## CaBiCuSe3 (space group #11)
r²SCAN and r²SCAN+rVV10 results
low-frequency dielectric constant: 31

## GeHf5N8 (space group F-43m)
DFT (PBEsol) results
remark: doubtful
low-frequency dielectric constant: 62

## AlN (space group #160)
r2SCAN meta-GGA results
low-frequency dielectric constant: 8
expt.: AlN (P63mc): static permittivity 9

## Ba3Ta2VO9 (space group #164)
r²SCAN+U and HSE06 results
low-frequency dielectric constant: 22

## Rh2O3(II)-type In2O3, uniaxial strain ∥ [010]: +1.5%, transverse dimensions constant
r²SCAN+D4 results
low-frequency dielectric constant: 14

## BaCo3O6 (space group #12)
r²SCAN+U and PBEsol+U results
low-frequency dielectric constant: 12

## trirutile ZnTa2O6
revPBE+D3 results
low-frequency dielectric constant: 42
expt.: ZnTa2O6 (Pbcn): static permittivity 37.6 (ceramic, microwave frequency)

## MgSc2S4 thiospinel
r2SCAN meta-GGA results
low-frequency dielectric constant: 14

## Cd2BiSbO6 (space group #148)
DFT (PBEsol) results
low-frequency dielectric constant: 26

## chalcopyrite LiGaSe2
DFT (PBEsol) results
low-frequency dielectric constant: 9

## Gd2ReO5 (space group #85)
r²SCAN and HSE06 results
low-frequency dielectric constant: 20

## CuZn2AlS4 (space group #121)
r2SCAN meta-GGA results
low-frequency dielectric constant: 8

## Sr5Te2S2Se (space group #12)
r2SCAN meta-GGA results
low-frequency dielectric constant: 11

## α-Li2O, +1.5% [001] uniaxial strain
BLYP results
low-frequency dielectric constant: 8
expt.: unstrained Li2O (Fm-3m): static permittivity 8.8 (polycrystal, 298 K)

## NaCd2GaO4 (space group #121)
DFT (PBEsol) results
remark: doubtful
low-frequency dielectric constant: 9

## Ag2CdSiSe3S (space group #8)
r²SCAN and r²SCAN+rVV10 results
low-frequency dielectric constant: 10